DFT results

According to r2SCAN, Mg6Pt5H7 in #12 has a unit cell volume of 406.1 Å³ and a number of atoms in the cell of 36.

According to PET-OMAD-S (machine-learned potential), Ba2LaTaO6 in I4/m has a unit-cell volume of 322.7 Å³ and a number of formula units Z of 2.

At the r2SCAN level, CsK3Au3 in P63/m shows a unit-cell volume (Z = 2) of 558.2 Å³ and a volume per atom of 39.87 Å³.

At the r²SCAN+rVV10 level, InAsO4 in P2/c shows a conventional cell volume of 127.9 Å³ and a number of formula units Z of 2.